Simulation summary

| Compound | Space group | Functional | Remark | Result |
|---|---|---|---|---|
| Rb3MoI3Br3 | #173 | r2SCAN+rVV10 | - | magnetic moment 0.00 μB/formula unit |
| MnPdCl6 | #148 | HSE06 | - | net moment 0.00 μB/formula unit |
| FeTa2O6 | P42/mnm | HSE06 | other calculations of this phase find no net moment | magnetic moment 4.00 μB per formula unit |
| AuCrF7 | #2 | r2SCAN+U+rVV10 | the magnetic order is undecided | total spin moment per formula unit 2.00 μB |
| Mn5Ge3 | #229 | LDA (VWN) | another spin order may be lower | net magnetic moment 4.89 μB per formula unit |
| YbTe2 | #129 | r2SCAN+rVV10 | the magnetic order is undecided | total spin moment 0.00 μB per formula unit |
| CaIrO4 | #43 | r2SCAN | - | total magnetic moment 0.00 μB/formula unit |
| Pb5Bi2S8 | Cmcm | r2SCAN | - | magnetic moment per formula unit 0.00 μB |
| Cu15Mg8NiO32 | C2/m | r2SCAN+U | the magnetic order is undecided | magnetic moment 1.00 μB per formula unit |
| BaSeS | #127 | r2SCAN | - | total spin moment 0.00 μB/formula unit |
| Fe2CoB2 | #65 | r2SCAN | - | magnetic moment 6.59 μB per formula unit |
| Mg3Ag | #225 | r2SCAN | - | net magnetic moment 0.00 μB per formula unit |
| Cd4GeSe6 | #9 | r2SCAN+rVV10 | - | total magnetic moment 0.00 μB/formula unit |
| Rb13Fe17O32 | #5 | r2SCAN+U | - | net moment 5.00 μB/formula unit |
| GeSi7O16 | #152 | HSE06 | - | magnetic moment 0.00 μB/formula unit |
| RuCo2Ag | #156 | OFR2 | another spin order may be lower | magnetic moment per formula unit 3.15 μB |